Simulation summary

Mg4TiSiO8 in F-43m, no. 216
functional: r2SCAN
volume of the conventional unit cell (56 atoms): 557.4 Å³